## Ca2Nb3O8 (#12)
r2SCAN results
conventional cell volume: 346.1 Å³
number of formula units Z: 2

## Pb2GeSn (#156)
PBE results
conventional cell volume: 140.1 Å³
number of formula units Z: 1

## SiGe7 (Amm2)
GFN1-xTB (tight binding) results
conventional cell volume: 384.7 Å³
number of formula units Z: 2

## LiGaThCl6 (#163)
r2SCAN+rVV10 results
conventional cell volume (18 atoms): 503.5 Å³
volume per atom: 27.97 Å³

## B20 RuGe (#198)
r2SCAN+rVV10 results
conventional cell volume (Z = 4): 114.1 Å³

## SrThCl6 (R-3)
MS0 results
conventional cell volume (hexagonal axes, Z = 3): 791.9 Å³

## La4Co2Cu (R-3m)
WC results
conventional cell volume (hexagonal axes, Z = 3): 494.6 Å³
volume per atom: 23.55 Å³

## TiN2O6 (#163)
r2SCAN+U+rVV10 results
conventional cell volume (18 atoms): 201.2 Å³

## RhAl4 (#87)
PBEsol results
conventional cell volume (Z = 2): 145.9 Å³

## Ti8Al4CN3 (P-3m1)
PET-OMat-S (machine-learned potential) results
conventional cell volume (Z = 1): 215.3 Å³
volume per atom: 13.46 Å³

## YTlBr4 (#65)
PET-OMAD-S (machine-learned potential) results
conventional cell volume (Z = 2): 450.5 Å³

## Be2LiZnAl2 (Pm)
PET-OMat-S (machine-learned potential) results
conventional cell volume (Z = 2): 171.7 Å³